First-principles data

Formula  Space group  Method  Remark  Result
ScNbC₂  R-3m  DFT (r2SCAN)  -  total spin moment 0.00 μB/formula unit
Rb₂CuNbTe₄  Fddd  r2SCAN+rVV10  -  magnetic moment per formula unit 0.00 μB
Cs₂MnWO₆  P-6m2  r2SCAN+U  -  magnetic moment per formula unit 0.00 μB
HgZn₂GaAsSe₃  Pmm2  r2SCAN+rVV10  -  total magnetic moment 0.00 μB/formula unit
Ta₂Nb₂C₃As₂  P-3m1  DFT (r2SCAN)  -  magnetic moment 0.00 μB/formula unit
Ca₆Rh₅O₁₅  R32  DFT (r2SCAN)  -  total spin moment 0.00 μB/formula unit
Sm₂Au₂Cd  P4/mbm  DFT (r2SCAN)  4f moments left out  total magnetic moment 0.00 μB per formula unit
Ba2InNpO6  Fm-3m  DFT (r2SCAN)  -  net magnetic moment 0.00 μB per formula unit